Calculated properties

compound	symmetry	theory	result
6H-perovskite Ba3SmIr2O9	-	DFT-r2SCAN	magnetic moment at the iridium sites with 4f moments omitted 0.18 μ_B
tetragonal Ta4NbRu	#123	DFT-r2SCAN	CIELAB lightness 81; redness (a*) 1; CIE b* 5; C* value in CIELAB color space 5